{"formula": "Ti-Co-Cu compound Ti2CoCu", "sg": "P4/mmm, #123", "xc": "r²SCAN", "color coordinate L*": 73, "a*": -1, "color parameter b*": -4, "CIELAB chroma": 4}
{"formula": "BaZn2Ga", "sg": "R-3m", "xc": "r²SCAN", "color coordinate L*": 77, "a*": -5, "color parameter b*": 3, "CIELAB chroma": 6}
{"formula": "Lu4B3C4", "sg": "P-1", "xc": "r²SCAN", "color coordinate L*": 63, "a*": 0.00, "color parameter b*": 2, "CIELAB chroma": 2}
{"formula": "La4RhSe2S", "sg": "P2/m", "xc": "r2SCAN+rVV10", "color coordinate L*": 59, "a*": 8, "color parameter b*": -9, "CIELAB chroma": 12}